Cs$_{2}$AgCd (R3m) / r²SCAN / total magnetic moment per formula unit 0.00 μB
BaSn$_{2}$S$_{5}$ (Pccn) / r2SCAN+rVV10 / total magnetic moment per formula unit 0.00 μB
ZrWFe$_{2}$Si$_{2}$ (Pm) / PBE (remark: another spin order may be lower) / total magnetic moment per formula unit 0.8 μB
K$_{2}$CeSnTe$_{4}$ (P2/m) / r2SCAN+rVV10 / total magnetic moment per formula unit 0.92 μB
NaMnCrO$_{4}$ (Pnma) / r2SCAN+U / total magnetic moment per formula unit 0.00 μB
BF3 (Cmcm) / HSE06+D3 / total magnetic moment per formula unit 0.00 μB
MnAuAl (P63/mmc) / r²SCAN / total magnetic moment per formula unit 0.00 μB
FeNi$_{3}$B$_{2}$ (Fmm2) / LDA (remark: not the ground state) / total magnetic moment per formula unit 1.47 μB